GFN1-xTB (tight binding) run on CdPb3Te4 (space group Pm-3m) finished: volume of the unit cell (Z = 1) = 238.7 Å³
PBE run on B2 CsBr finished: volume of the unit cell = 84.74 Å³, number of formula units Z = 1